Simulation summary

TmBi2O4Cl (space group P4/mmm), neutral Bi vacancy, 32-atom cell, from the pure elements by DFT (PBEsol) => defect formation energy 5.64 eV
BaCuGa$_{3}$ (space group Cmcm) by DFT (r2SCAN) => occupation n_4p per Ga atom 2.3, E$_{F}$-referenced center of mass of the occupied Ga 4p partial DOS -2.77 eV
AgInP2O7 (space group P21/c) by DFT (r2SCAN) => K/μ 2.32, P-wave velocity V$_{P}$ 5.19 km/s, transverse speed of sound 2.71 km/s, v$_{m}$ 3.03 km/s, Debye temperature (Θ$_{D}$) 385 K, κ$_{L}$,min 1.1 W/m·K
Mg$_{4}$B$_{6}$O$_{13}$ (space group I$\bar{4}$3m), hole transport by HSE06 with spin–orbit coupling (remark: The holes are so heavy that they may hop rather than move in bands, which the calculation assumes) => S at carrier concentration 1e+18 cm⁻³ and T = 600 K 863 uV/K, S at carrier concentration 1e+19 cm⁻³ and T = 600 K 664 uV/K, S at carrier concentration 1e+20 cm⁻³ and T = 600 K 466 uV/K, S at carrier concentration 1e+21 cm⁻³ and T = 600 K 266 uV/K
BaRu2O6 (space group P-31m) by DFT (r2SCAN) => magnetic moment per atom 0.00 Bohr magnetons per atom
MoO$_{3}$(100) [Pnma] with an InAs(110) [F$\bar{4}$3m] overlayer, coincidence cell 2 by r2SCAN+rVV10 with HSE06 band edges => barrier height for holes going from InAs to MoO$_{3}$ 1.99 eV, barrier height for electrons going from MoO$_{3}$ to InAs -0.923 eV
Hf$_{2}$Ni$_{6}$Al (space group P$\bar{3}$m1) by DFT (r2SCAN) => bare intraband plasma frequency ħω_p 3.53 eV, minimum principal-axis bare plasma energy ħω_p,min 3.26 eV, lowest bulk plasmon energy 15.15 eV, plasmonic figure of merit −ε′/ε″ at 633 nm 0.19, absorptance averaged over the solar spectrum in the opaque limit 38 %, visible transmittance T$_{vis}$ at a film thickness of 10 nm 19 %
Rh$_{2}$Zn$_{3}$Pt$_{3}$ (space group C222) by DFT (PBEsol) => E$_{form}$ -0.28 eV atom⁻¹
CuAuGa$_{2}$S$_{4}$ (space group I$\bar{4}$) by r2SCAN with spin–orbit coupling (remark: The undoped crystal's own electrons and holes change the coefficient by 10 μV/K or more up to 10¹⁹ per cm³ at 900 K, and the second set's often at heavier doping and lower temperature too. Those values hang on the gap, and on giving electrons and holes the same relaxation time. r2SCAN usually makes a gap too narrow. HSE06 gives these bands a gap of 1.59 eV) => Seebeck coefficient α at 600 K without doping -512 uV/K, Seebeck coefficient α at 900 K without doping -346 uV/K
LiYCuIn (space group F-43m) by DFT (r2SCAN) => L* (CIELAB colour) 72, CIE 1976 a* coordinate -1, b* coordinate in CIELAB colour space 0.00, chroma C* 1
ZnBi$_{2}$TiO$_{6}$ (space group R3) by r2SCAN+D3(BJ)-ATM => lowest optical phonon frequency at Γ (imaginary shown as negative) 84.89 cm⁻¹, orientationally averaged electronic relative permittivity ε$_{r}$,∞ 6.111, n$_{avg}$ (long-wavelength limit, mean over directions) 2.472, birefringence n$_{∥}$ − n$_{⊥}$ relative to the optic axis -0.140
La$_{3}$Y$_{2}$Sc (space group Cmmm) by DFT (r2SCAN) => average QTAIM atomic volume of La 34.5 Å3, average QTAIM atomic volume of Y 33.3 Å3, average QTAIM atomic volume of Sc 35.4 Å3
C$_{12}$H$_{14}$CaN$_{8}$ (space group P2$_{1}$/c) by r2SCAN+rVV10 => hole eff. mass (3° from c) 3.9 m0, hole effective mass along b 6.2 m0, hole effective mass at 3° from the a* axis 34 m0
Bi$_{2}$O$_{2}$S (space group P$\bar{3}$m1) by r2SCAN with spin–orbit coupling => thermoelectric power of the undoped crystal at 900 K with density-of-states scattering -687 uV/K
YNb$_{4}$N$_{6}$ (space group Cmcm) by DFT (r2SCAN) => bare intraband plasma frequency ħω_p 2.76 eV, minimum principal-axis bare plasma energy ħω_p,min 1.19 eV, lowest bulk plasmon energy 14.68 eV, plasmonic figure of merit −ε′/ε″ at 633 nm 0.12, absorptance averaged over the solar spectrum in the opaque limit 48 %, visible transmittance T$_{vis}$ at a film thickness of 10 nm 34 %
ScNi$_{4}$Ga$_{2}$Al (space group R$\bar{3}$m) by DFT (r2SCAN) => average QTAIM atomic volume of Sc 9.6 Å3, average QTAIM atomic volume of Ni 14.6 Å3, average QTAIM atomic volume of Ga 13.5 Å3, average QTAIM atomic volume of Al 6.2 Å3